Cu2MgSiTe3S (space group Cm) | the Bethe-Salpeter equation for an X-ray absorption spectrum (on r2SCAN's bands) | BSE-calculated cross-section σ at the first peak of the sulfur K-edge NEXAFS spectrum: 0.13 Mb